Calculated properties

orthorhombic WUBaO7 [Cmcm, orthorhombic]
functional: r²SCAN
ρ_calc: 7.82 g cm⁻³
E_hull (compound itself excluded from the hull): 71 meV/atom
E_coh per atom: 6.48 eV atom⁻¹

tetragonal Si2N [P42/mnm, tetragonal]
functional: r²SCAN
ρ_calc: 1.749 g cm⁻³
mean nearest-neighbor separation: 1.620 Å
unit cell dimension a: 6.784 Å
lattice parameter c: 2.895 Å
mean distance d_avg of the 3 nearest atoms from the Si site: 2.470 Å

K3SbS4 [I-43m]
functional: PBE
ρ_calc: 2.51 g cm⁻³
E_coh per atom: 3.09 eV atom⁻¹

BaTeI [Immm]
functional: rev-vdW-DF2
ρ_calc: 4.95 g cm⁻³

La2AcIn [P4/mmm]
functional: r2SCAN+rVV10
ρ_calc: 7.63 g cm⁻³
E_hull (compound itself excluded from the hull): 27 meV/atom
E_coh per atom: 4.09 eV atom⁻¹
Fermi-level density of states: 1.04 per eV per atom

cubic BST50 (BaSrTi2O6) [Fm-3m, cubic]
functional: PBE
ρ_calc: 5.449 g cm⁻³
mean nearest-neighbor separation: 2.160 Å
unit cell dimension a: 7.979 Å
shortest interatomic distance involving Ti: 1.995 Å

tetragonal FeCu2I4 [I-42m, tetragonal]
functional: r2SCAN+U
ρ_calc: 5.13 g cm⁻³
E_hull (compound itself excluded from the hull): 17 meV/atom

tetragonal Cu2La2CaO6 [I4/mmm, tetragonal]
functional: r²SCAN
ρ_calc: 6.40 g cm⁻³
E_hull (compound itself excluded from the hull): 9 meV/atom
E_coh per atom: 5.71 eV atom⁻¹